First-principles data

When ScZrN2 [P4/mmm] is calculated with r2SCAN, the DOS(E_F) is 0.21 per eV per atom.
When zinc nickel fluoride (ZnNiF6) [No. 148] is calculated with r2SCAN+U, the energy above hull (E_hull) is 0.0 meV/atom and the ρ_calc is 4.47 g/cm^3.
When electrons in HfGeO4 [I41/a] is calculated with HSE06+SOC, the absolute Seebeck coefficient S(T = 300 K) at doping level N = 1e+18 cm⁻³ is -604 μV/K, the absolute Seebeck coefficient S(T = 300 K) at doping level N = 1e+19 cm⁻³ is -406 μV/K, the absolute Seebeck coefficient S(T = 300 K) at doping level N = 1e+20 cm⁻³ is -216 μV/K and the absolute Seebeck coefficient S(T = 300 K) at doping level N = 1e+21 cm⁻³ is -74 μV/K.
When tantalum tungsten nitride (Ta2W3N5) [No. 38] (biaxial ε_∥ = +2%, (001) plane) is calculated with r2SCAN, the V/N is 10.8 Å3/atom.